Computed values

## B5Al2P4As3 (R3m)
DFT (r2SCAN) results
unit cell volume (hexagonal axes, Z = 3): 624.9 Å³
volume per atom: 14.88 Å³

## ZnSiN<sub>2</sub> (R3m)
PBE+D3(BJ) results
cell volume (hexagonal axes, Z = 3): 126.2 Å³
volume per atom: 10.51 Å³

## Ni<sub>3</sub>Pt<sub>2</sub>Ga<sub>10</sub> (P4/mbm)
DFT (r2SCAN) results
volume of the unit cell (Z = 2): 470.1 Å³

## V<sub>5</sub>Pt<sub>4</sub>Ga (P4/mmm)
DFT (r2SCAN) results
volume of the conventional unit cell (Z = 1): 142.4 Å³

## LaGeS (P4/nmm)
PET-MAD-S 1.6 (machine-learned potential) results
cell volume V: 145.1 Å³
number of formula units Z: 2

## SnSi<sub>3</sub>O<sub>8</sub> (Immm)
BLYP results
conventional cell volume: 226.1 Å³
number of atoms in the cell: 24

## PtNi<sub>3</sub>Ge<sub>4</sub> (Pm)
DFT (r2SCAN) results
unit-cell volume: 112.9 Å³
number of formula units Z: 1
volume per atom: 14.11 Å³

## BaNb<sub>2</sub>O<sub>6</sub> (Pbam)
MACE-MPA-0 (machine-learned potential) results
volume of the conventional unit cell (Z = 2): 262.0 Å³

## MgZnO<sub>2</sub> (P3m1)
DFT (LDA) results
unit cell volume: 46.51 Å³
number of formula units Z: 1
volume per atom: 11.63 Å³

## Rb<sub>3</sub>Zr<sub>2</sub>I<sub>7</sub> (C2/c)
r²SCAN+rVV10 results
conventional cell volume: 3828 Å³
number of atoms in the cell: 96

## BiSbP<sub>2</sub>Te<sub>6</sub> (Cm)
r²SCAN+D3(BJ) results
unit-cell volume (20 atoms): 617.8 Å³

## ScZnIn (F-43m)
optB88-vdW results
unit cell volume: 256.8 Å³
number of formula units Z: 4

## Ge3S2SeTe3 (R3)
r²SCAN+rVV10 results
unit-cell volume (hexagonal axes, 27 atoms): 684.4 Å³
volume per atom: 25.35 Å³

## LaBi<sub>6</sub>SbS<sub>12</sub> (P2<sub>1</sub>/m)
r²SCAN+rVV10 results
cell volume: 996.8 Å³
number of formula units Z: 2

## LaLuTa2O8 (C2)
MACE-MPA-0 (machine-learned potential) results
unit-cell volume: 311.9 Å³
number of atoms in the cell: 24

## Ta<sub>5</sub>W<sub>2</sub>C<sub>5</sub> (I4/mmm)
DFT (r2SCAN) results
unit cell volume: 288.5 Å³
number of atoms in the cell: 24
volume per atom: 12.02 Å³